Within HSE06 with spin–orbit coupling, holes in As₂Be₂Mg (P-3m1) is found to have a highest power factor over relaxation time (with a coefficient of at least 100 microvolt per K, 300 K) of 2.9 ×10¹⁰ W/(m K² s), a highest power factor over relaxation time (with a coefficient of at least 100 microvolt per K, 600 K) of 16 ×10¹⁰ W/(m K² s) and a highest power factor over relaxation time (with a coefficient of at least 100 microvolt per K, 900 K) of 35 ×10¹⁰ W/(m K² s). Silicon on the boron site (Si_B) in B₆Ba₃O₁₆Si₂ (P-1) (Wyckoff position 2i (0.32, 0.76, 0.3), at the chemical potential limit that most favours the defect) was studied in r2SCAN with HSE06 band edges, where its formation energy with Fermi level at valence band top (charge +1) equals -3.35 eV, its formation energy with Fermi level at valence band top (charge 0) equals 2.64 eV, its formation energy with Fermi level at valence band top (charge -1) equals 7.22 eV, its formation energy with Fermi level at valence band top (charge -2) equals 13.98 eV and its formation energy with Fermi level at valence band top (charge -3) equals 20.99 eV. Within r2SCAN+rVV10 with HSE06 band edges, a tellurium interstitial (Teᵢ) in In₂Se₂Te (I4₁md) (remark: further charges may be stable) is found to have an emission width at 300 K (electron capture at charge +2) of 0.50 eV. Electrons in Na2CO3 (C2/m) was studied in r2SCAN with spin–orbit coupling, where its Seebeck coefficient at 600 K (doping 1e+18 per cm³) equals -521 μV/K, its Seebeck coefficient at 600 K (doping 1e+19 per cm³) equals -324 μV/K and its Seebeck coefficient at 600 K (doping 1e+20 per cm³) equals -144 μV/K. Within r2SCAN+rVV10, BrO₄ThV (C2/m) is found to have a density of 5.72 g/cm³, an energy above competing phases of -46 meV/atom and a cohesive energy of 6.50 eV/atom. InSiSe3 (R-3) was studied in DFT-HSE06, where its calculated least direct gap equals 1.97 eV and its calculated band gap with spin-orbit coupling equals 1.54 eV. Al₂IrO₆ (P4₂/mnm) was studied in DFT-r2SCAN, where its log moment slope with log volume equals 1.47 and its hydrostatic bulk modulus equals 244 GPa. Ga₂Mg₂S₄Se (P-3m1) was studied in r2SCAN+rVV10, where its bulk modulus equals 46 GPa. Within r2SCAN with HSE06 band edges, Co₃O₆Y (C2/m) (remark: only lower bounds) is found to have a p type limit above valence band of 0.46 eV and a n type limit below conduction band of 1.23 eV. Within DFT-PBEsol, AgCuAl2O4 (P-6m2) is found to have a mean electron mass of 0.70 m_e. CaN₂ (C2/c) was studied in DFT-r2SCAN, where its field gradient Vzz (Ca) equals 2.15 ×10²¹ V/m², its field gradient's asymmetry (Ca) equals 0.33, its quadrupole coupling size (Ca) equals 2.12 MHz, its highest NQR line (Ca) equals 0.449 MHz, its field gradient Vzz (N) equals 0.89 ×10²¹ V/m² and its field gradient's asymmetry (N) equals 0.26. Within HISS, hexagonal Pd2Ge (P-62m) is found to have a density of states within about 0.2 eV of the Fermi level of 0.175 states/eV per atom.